Formula  Symmetry  Functional  Result
CsRbBr8  Pc, monoclinic  LDA  volume of the conventional unit cell 646.2 Å³; number of formula units Z 2
FeCoN2  P-4m2  PET-OMat-S (machine-learned potential)  volume of the conventional unit cell 38.03 Å³; number of formula units Z 1
K3NbO2S2  Fmm2  MACE-MPA-0 (machine-learned potential)  volume of the conventional unit cell (32 atoms) 882.7 Å³
zinc-blende ZnSe  F-43m  PET-MAD-S 1.6 (machine-learned potential)  volume of the conventional unit cell 181.9 Å³; number of atoms in the cell 8
SrCa3Zn2  P4mm, tetragonal  BLYP  volume of the conventional unit cell 190.9 Å³; number of formula units Z 1; volume per atom 31.82 Å³
CoMnS2  Pmc21  r2SCAN  volume of the conventional unit cell (8 atoms) 157.2 Å³
Hf2N2Po  Immm  r2SCAN+rVV10  volume of the conventional unit cell 195.8 Å³; number of atoms in the cell 10; volume per atom 19.58 Å³
CoCuAuAgSn4  Cm, monoclinic  PBEsol  volume of the conventional unit cell 313.4 Å³; number of formula units Z 2
BaCrO4  Cmcm, orthorhombic  PET-MAD-S 1.6 (machine-learned potential)  volume of the conventional unit cell 429.0 Å³; number of atoms in the cell 24; volume per atom 17.87 Å³
Al2SiO5  P-1  r2SCAN  volume of the conventional unit cell (16 atoms) 146.9 Å³; volume per atom 9.180 Å³
Ca2CrP3  P-1, triclinic  HSE06  volume of the conventional unit cell 243.8 Å³; number of atoms in the cell 12
Nb3MoC4  R-3m, rhombohedral  PET-MAD-S 1.6 (machine-learned potential)  volume of the conventional unit cell (hexagonal axes) 266.7 Å³; number of formula units Z 3
MoB3  R-3m, rhombohedral  SevenNet-0 (machine-learned potential)  volume of the conventional unit cell (hexagonal axes, 24 atoms) 221.9 Å³
monoclinic GaTe  C2/m, monoclinic  r2SCAN+rVV10  volume of the conventional unit cell (Z = 12) 730.8 Å³
Pb3CdS2Se2  R3m, rhombohedral  PBEsol  volume of the conventional unit cell (hexagonal axes) 610.0 Å³; number of atoms in the cell 24
BeB2C2  Pbcn, orthorhombic  r2SCAN  volume of the conventional unit cell (Z = 4) 167.6 Å³